formula; space group; theory; result
Sr2ZrTiO6; P4/mmm; SevenNet-0 (machine-learned potential); "cell volume 136.1 Å³; number of atoms in the cell 10; volume per atom 13.61 Å³"
Cs2K2SSe; R3m; PET-OMAD-S (machine-learned potential); unit cell volume (hexagonal axes, 18 atoms) 730.2 Å³
rhombohedral N3Na; -; LDA; "cell volume (hexagonal axes) 161.0 Å³; number of atoms in the cell 12"
Ga2Mg3Pt6Sb; I4/mmm, tetragonal; r²SCAN; unit cell volume (48 atoms) 793.0 Å³
CoNiSi4; R-3m, rhombohedral; GGA-PBEsol; volume of the unit cell (hexagonal axes, 18 atoms) 227.6 Å³
LaPmRb2Se4; P2/m, monoclinic; r²SCAN+rVV10; "unit cell volume 261.5 Å³; number of atoms in the cell 8"
AlSiO3; P-31m; r²SCAN+D3(BJ)-ATM; "unit cell volume 112.2 Å³; number of formula units Z 2"
Au2CdGeTe4; Amm2, orthorhombic; GGA-PBEsol; "conventional cell volume 496.8 Å³; number of atoms in the cell 16"
PSb3Sc4; Cmmm, orthorhombic; mBEEF; "volume of the conventional unit cell 377.0 Å³; number of formula units Z 2"
chalcopyrite-type GeP2Zn; -; GGA-PBEsol; "unit cell volume (16 atoms) 314.3 Å³; volume per atom 19.65 Å³"
N4Nb3Ta; R-3m, rhombohedral; LDA; "cell volume (hexagonal axes) 248.9 Å³; number of formula units Z 3"
YLuTa2O8; P2; MACE-MPA-0 (machine-learned potential); "unit-cell volume 150.7 Å³; number of formula units Z 1"